Calculated properties

Task: estimate the r2SCAN with HSE06 band edges result for a hydrogen interstitial (H_i) in wolframite indium orthotantalate.
Answer: emission FWHM at room temperature for hole capture in charge state 0 0.66 eV

Q: What does Tersoff (force field) give for Ge2Si (P-3m1) (+1.5% biaxial strain in the (0001) plane, other dimensions held)?
A: The energy relative to the unstrained structure is 6.226 meV/atom and the avg. in-plane stress (+ = tension) is 2.966 GPa.